Calculated properties

Calculations on NdAl3(BO3)4 (R32) with DFT-r2SCAN yield a static relative permittivity of 11.9.